Task: estimate the LAK result for Ta2CuAs4 (#115) (remark: doubtful: it includes the strain energy of another functional's geometry).
Answer: ΔH_f -0.01 eV/atom

Task: estimate the DFT (r2SCAN) result for TiNiRhPd (#47).
Answer: elastic stiffness constant C44 148 GPa, elastic stiffness constant C55 130 GPa and elastic stiffness constant C66 138 GPa

Task: estimate the r2SCAN+rVV10 result for Si (111)/ScAl3N4 (010) [wurtzite (11-20)].
Answer: minimum distance across the interface d_min 1.78 Å and dipole potential step across the interface 1.98 eV

Q: What does r2SCAN+rVV10 shifted to the HSE06 gap give for C15H11NO2 (P-1)?
A: The refractive index n_a at 589 nm is 1.69, the n(589 nm) at 33° from c is 1.90 and the refractive index at 589 nm for light polarized at 47° to b is 2.04.

Q: What does DFT (r2SCAN) give for SiO2-Al2O3-MgO glass (molar ratio 89.5:5.3:5.3) (remark: a learned potential made the glass)?
A: The form. energy is -2.920 eV/atom.

Q: What does rSCAN give for CsNa2TaS4 (#121)?
A: The cell volume per atom is 29.5 Å3/atom.

Q: What does DFT (r2SCAN) give for HgPuO4 (#14)?
A: The E_hull is 64 meV/atom, the cohesive energy is 4.38 eV/atom, the theoretical density is 8.51 g/cm3 and the formation energy per atom including spin-orbit coupling is -1.937 eV/atom.

Task: estimate the r2SCAN+rVV10 with HSE06 band edges result for arsenic substituting for germanium in GeS (germanium(II) sulfide) (#11) (in the growth limit that most favours this defect) (remark: The perfect crystal gains by a distortion that a defect or a carrier set off in another calculation, so it is probably unstable at 0 K, and these numbers are for the undistorted form).
Answer: formation energy (charge +1, Fermi level at VBM) 0.86 eV

Q: What does DFT (r2SCAN) give for Rb3Na2MgF9 (#164)?
A: The ω_p is 0.81 eV, the rms Fermi velocity ⟨v_F²⟩^(1/2) is 0.65 ×10⁵ m/s, the interconnect figure of merit ρλ is 55.7 ×10⁻¹⁶ Ω m², the lowest plasma frequency ω_p is 0.15 eV, the ħω_p (max) is 0.99 eV and the resistivity–mean free path product along the best axis is 37.8 ×10⁻¹⁶ Ω m².

Q: What does DFT (r2SCAN) give for Co (P4132) (at 300 K)?
A: The cutoff frequency for 50% of the phonon heat transport in 100 nm grains is 76 cm^-1 and the cutoff frequency for 90% of the phonon heat transport in 100 nm grains is 240 cm^-1.

Q: What does r2SCAN with HSE06 band edges give for fluorine substituting for oxygen in K2Na4Be2O5 (#136) (8j site at (0.23, 0.23, 0.36), most favorable growth conditions for the defect) (remark: further charges may be stable)?
A: The formation energy (charge +1, Fermi level at VBM) is -1.81 eV and the formation energy (charge -1, Fermi level at VBM) is 6.46 eV.

Q: What does DFT (r2SCAN) give for the (11-21) surface of AuZn2 (P-62m)?
A: The surface energy γ is 0.82 J/m².

Task: estimate the r2SCAN+rVV10 result for Pt (111) in contact with LiCl (001).
Answer: film–substrate separation 2.69 Å

Q: What does DFT (r2SCAN) give for La3RuAg (#2)?
A: The mean Bader effective charge Q_B of La is 1.01 e, the mean Bader effective charge Q_B of Ru is -1.71 e and the mean Bader effective charge Q_B of Ag is -1.33 e.

Task: estimate the r2SCAN+rVV10 result for MgO-Al2O3-SiO2-Na2O glass (molar ratio 48.1:19.6:25.3:7) (remark: a learned potential made the glass).
Answer: electronic contribution to the dielectric constant 2.58 and static relative permittivity 7.82

Task: estimate the DFT (r2SCAN) result for LaMgNi2Ge2 (P-3m1).
Answer: unscreened plasma energy of the conduction electrons 4.45 eV, smallest principal Drude plasma energy ħω_p 3.65 eV, lowest plasmon energy ħω_pl 14.70 eV, solar absorptivity of the opaque material 47 %, visible light transmission (VLT) through a 10 nm film 39 % and hyperbolic window width 0.00 eV

Q: What does r2SCAN+rVV10 give for C16H6CoN10 (#14)?
A: The mean Bader effective charge Q_B of Co is 1.48 e, the mean Bader effective charge Q_B of C is 0.67 e, the mean Bader effective charge Q_B of N is -1.29 e and the mean Bader effective charge Q_B of H is 0.12 e.

Q: What does r2SCAN+D3(BJ)-ATM give for Sc5Ga3N8 (#99) (remark: doubtful)?
A: The electron effective mass m* is 0.30 m_0.

Task: estimate the r2SCAN+U result for PbFeO3 (#148).
Answer: D(E_F) with spin-orbit interaction 0.15 per eV per atom

Q: What does DFT (r2SCAN) give for the (001) facet of Hf4TiC2N3 (#71) (7.9 Å thick film)?
A: The density of states N(E) averaged over approximately E_F ± 0.2 eV is 0.358 states/eV per atom.

Task: estimate the r2SCAN+U result for Ag3V4O12 (#1).
Answer: theoretical density 4.91 g/cm3 and decomposition energy (negative if stable) 27 meV/atom

Task: estimate the DFT (r2SCAN) result for Sr2CaLa2Ti3O12 (#1).
Answer: net magnetization 0.00 μ_B/atom

Task: estimate the DFT (r2SCAN) result for Zr5GaBi3 (#193).
Answer: D(E_F) 0.40 per eV per atom

Task: estimate the DFT (r2SCAN) result for the (001) facet of La3Si2 (#127) (half a layer of La termination above LaSi2).
Answer: half the trace of the surface stress tensor (tensile positive) 1.3 N/m

Task: estimate the r2SCAN+DMFT at 600 K with a fixed double counting, paramagnetic, with an assumed rate for phonons result for Co3Ir (#221) (remark: with mostly assumed scattering).
Answer: ρ_DMFT(600 K) 19 μΩ·cm and thermoelectric power calculated within DMFT at 600 K 0.2 uV/K

Q: What does SevenNet-0 (machine-learned potential) give for CsSrH3 (#221) (remark: without LO-TO splitting)?
A: The highest Γ-point phonon frequency is 916 cm^-1.

Task: estimate the DFT (r2SCAN) result for CaSc3 (#187).
Answer: unscreened plasma energy of the conduction electrons 1.72 eV, smallest principal Drude plasma energy ħω_p 0.87 eV, lowest plasmon energy ħω_pl 11.73 eV, plasmonic FOM (−Re ε/Im ε) at 633 nm 0.13, solar absorptivity of the opaque material 42 % and visible light transmission (VLT) through a 10 nm film 26 %

Task: estimate the r2SCAN+rVV10 result for amorphous In41Zn40Hf19 oxide (remark: a learned potential made the glass; this method failed its lab check; its conductivities tend to be low).
Answer: AF thermal conductivity at 300 K 0.800 W/(m K) and thermal diffusivity at 300 K 0.309 mm²/s

Task: estimate the DFT (r2SCAN) result for Rb3AsS4 (rubidium thioarsenate) (#217).
Answer: calculated bandgap 2.58 eV

Q: What does r2SCAN+D3(BJ) give for a 2D form of Hf3ZrSe6Te2 (#8) (2-layer)?
A: The cleavage energy E_cl is 0.35 J/m².

Q: What does r2SCAN+rVV10 give for BaSrAuN (#63) (at a temperature of 300 K)?
A: The median phonon group velocity (heat-carrying modes, minimum-κ direction) is 1.3 km/s and the median lifetime of the phonons responsible for heat conduction along the hardest heat-flow direction is 18 ps.

Q: What does DFT (r2SCAN) give for Cs2K2GaI5 (#5)?
A: The cell volume per atom is 49.5 Å3/atom.